formula & space group & functional & remark & result \\
\hline
Al$_3$Mo$_2$Sr$_3$ & Cmcm & r²SCAN & - & cell volume V 4790 Å³; number of atoms in the cell 160 \\
Ca2FeH6 & Fm-3m & r²SCAN & - & cell volume V (36 atoms) 340.2 Å³; volume per atom 9.450 Å³ \\
carbon dioxide & Fm-3m & vdW-DF-cx & - & cell volume V (Z = 4) 88.96 Å³ \\
Cd$_2$HgSeS$_2$ & Imm2 & r2SCAN+rVV10 & - & cell volume V (12 atoms) 315.4 Å³ \\
NiFeK$_2$Cl$_6$ & C2 & SevenNet-0 (machine-learned potential) & - & cell volume V 577.4 Å³; number of formula units Z 2 \\
Pd$_4$Zr$_3$As$_4$ & I-42m & PET-MAD-S 1.6 (machine-learned potential) & - & cell volume V (22 atoms) 434.2 Å³ \\
Mo$_2$S$_3$Se & C2/m & PET-MAD-S 1.6+D3(BJ) (machine-learned potential) & - & cell volume V (24 atoms) 446.6 Å³; volume per atom 18.61 Å³ \\
PtRhV$_2$ & Cmmm & TM & - & cell volume V (Z = 2) 109.2 Å³ \\
GaRhPdTi & I-4m2 & PET-OMAD-S (machine-learned potential) & - & cell volume V 113.3 Å³; number of atoms in the cell 8 \\
chalcopyrite copper aluminium disulphide & - & HSE06+D3 & - & cell volume V (16 atoms) 287.2 Å³ \\
BaSrZr2O6 & Fm-3m & GGA-PBEsol & - & cell volume V 577.2 Å³; number of formula units Z 4 \\
CdI2-type stannic selenide & - & r2SCAN+rVV10 & - & cell volume V (3 atoms) 78.99 Å³ \\
MnSn$_2$O$_4$ & Fmmm & CHGNet 0.3.0 (machine-learned potential) & doubtful: it relaxed to a cell whose proportions differ from the given one's by over 8% & cell volume V 367.9 Å³; number of atoms in the cell 28 \\
HfCaN$_2$O$_8$ & P-3 & MACE-MPA-0 (machine-learned potential) & - & cell volume V (Z = 1) 136.1 Å³ \\
CaSrTi2O6 & Pmm2 & GGA-PBE & - & cell volume V (10 atoms) 122.7 Å³ \\
Ba3Sn8Bi & P3m1 & r²SCAN & - & cell volume V 394.7 Å³; number of formula units Z 1 \\
Pt$_2$YGe & P6$_3$/mmc & r²SCAN & - & cell volume V (8 atoms) 148.9 Å³; volume per atom 18.62 Å³ \\
BiScBa$_2$O$_6$ & Fm-3m & r²SCAN & - & cell volume V (40 atoms) 592.1 Å³ \\
IrMg$_2$CuO$_6$ & P2$_1$/c & r²SCAN & - & cell volume V 205.8 Å³; number of atoms in the cell 20; volume per atom 10.29 Å³ \\
normal spinel dimagnesium titanate & - & r²SCAN & - & cell volume V 588.0 Å³; number of formula units Z 8; volume per atom 10.50 Å³ \\
monoclinic hafnium(IV) oxide & - & r²SCAN & - & cell volume V 138.5 Å³; number of formula units Z 4 \\
Zn$_4$HgS$_2$Se$_3$ & R3m & HSE06 & - & cell volume V (hexagonal axes, 30 atoms) 690.7 Å³; volume per atom 23.02 Å³ \\
In$_2$IrBa & Cmcm & GGA-PBEsol & - & cell volume V 400.3 Å³; number of atoms in the cell 16; volume per atom 25.02 Å³ \\
CdAu$_3$ & Pm-3m & SCAN & - & cell volume V 70.50 Å³; number of atoms in the cell 4; volume per atom 17.63 Å³ \\
silicon(IV) oxide & Fd-3m & MACE-MPA-0 (machine-learned potential) & - & cell volume V (24 atoms) 414.9 Å³; volume per atom 17.29 Å³ \\
Co3CuAl & P2/m & PET-OMat-S (machine-learned potential) & - & cell volume V 116.3 Å³; number of formula units Z 2 \\
Al$_2$ScLa & P4/mmm & r2SCAN+SOC & - & cell volume V 93.14 Å³; number of formula units Z 1 \\
Pd$_3$Ca$_5$N$_5$ & P4/mmm & r²SCAN & - & cell volume V (13 atoms) 208.0 Å³; volume per atom 16.00 Å³ \\
AgTaSe3 & Cmcm & PET-OMat-S (machine-learned potential) & - & cell volume V (20 atoms) 434.4 Å³ \\
NiPdGeSi & Pmn2$_1$ & PET-OMat-S (machine-learned potential) & - & cell volume V (8 atoms) 115.3 Å³ \\
Ge$_5$C$_3$ & P-43m & LDA & - & cell volume V (Z = 1) 114.1 Å³ \\
MnHfGe$_2$ & Pbam & r²SCAN & - & cell volume V 768.5 Å³; number of atoms in the cell 48 \\